Calculated properties

formula & symmetry & functional & result \\
\hline
rhombohedral HgZnSe$_2$ & No. 160 & Stillinger-Weber (force field) & unit cell volume (hexagonal axes, 24 atoms) 607.0 Å³ \\
monoclinic CrMo$_5$Te$_6$ & No. 6 & r2SCAN+rVV10 & unit cell volume 324.6 Å³; number of atoms in the cell 12 \\
trigonal AgInTe$_2$ & No. 156 & PBEsol & unit cell volume (4 atoms) 131.9 Å³; volume per atom 32.97 Å³ \\
monoclinic CsKNH$_5$ & No. 8 & LDA & unit cell volume 253.8 Å³; number of formula units Z 2; volume per atom 15.87 Å³ \\
rhombohedral BAl$_4$AsSb$_4$ & No. 160 & HSE06 & unit cell volume (hexagonal axes) 788.1 Å³; number of formula units Z 3 \\
TaSeS & P2/m & r2SCAN+rVV10 & unit cell volume 252.6 Å³; number of formula units Z 4; volume per atom 21.05 Å³ \\
trigonal LaAl$_2$C$_2$ & No. 164 & r2SCAN & unit cell volume (5 atoms) 70.05 Å³ \\
orthorhombic Pb(NO$_3$)F & No. 38 & r2SCAN+rVV10 & unit cell volume (12 atoms) 165.2 Å³ \\
FeCoNi2 & P-3m1 & EAM (force field) & unit cell volume (4 atoms) 44.41 Å³ \\
kieserite-type MgSeO$_4$·H$_2$O & - & r2SCAN & unit cell volume (36 atoms) 386.6 Å³ \\
monoclinic Y$_2$Co$_9$Ni$_6$Cu$_2$ & No. 12 & r2SCAN & unit cell volume 477.7 Å³; number of formula units Z 2 \\
orthorhombic In$_3$P$_2$Sb & No. 20 & PBEsol & unit cell volume 675.8 Å³; number of formula units Z 4; volume per atom 28.16 Å³ \\
tetragonal SrNi$_2$Si$_2$ & No. 139 & r2SCAN+rVV10 & unit cell volume 165.0 Å³; number of formula units Z 2; volume per atom 16.50 Å³ \\
tetragonal Nb$_4$FeGe & No. 124 & r2SCAN & unit cell volume 198.4 Å³; number of formula units Z 2; volume per atom 16.53 Å³ \\
rhombohedral NaLiTaNbO$_6$ & No. 146 & PW91 & unit cell volume (hexagonal axes) 370.8 Å³; number of formula units Z 3 \\
orthorhombic TaMo$_4$W & No. 38 & r2SCAN & unit cell volume 192.1 Å³; number of formula units Z 2 \\